DFT results

PBEsol+DMFT run on tetragonal Fe₅BGe₂ (I4/mcm) finished: γel = 75.184 mJ/(mol K²)
PBEsol+DMFT run on VCrFe (P4/nmm) finished: γel = 23.388 mJ/(mol K²)